{"formula": "wurtzite indium(III) phosphide", "sg": "P63mc", "case": "Si_P center, optimal growth conditions for forming the defect", "xc": "r²SCAN+rVV10 with HSE06 band edges", "E_f(q = 0, EF = E_VBM) [eV]": 1.62, "E_f(q = -1, EF = E_VBM) [eV]": 1.71}